Within DFT-PBEsol, the (100) surface of Co2Ni8Zn (C2/m) (18.2 Å film) is found to have a calculated VBM–CBM gap of 0.00 eV.
Within DFT (r2SCAN), monoclinic gadolinium tungstate (remark: without LO-TO splitting) is found to have a highest optical phonon frequency at Γ of 956 cm⁻¹.